Calculated properties

Within r2SCAN with HSE06 band edges, C on O's site in β-Zn2P2O7 (C2/m) (site 2c at 0 0 0.5) is found to have a double donor level (+2/+1) below Ec of 4.82 eV, a double acceptor level (−1/−2) above Ev of 3.38 eV and a double acceptor level (−1/−2) below Ec of 2.56 eV.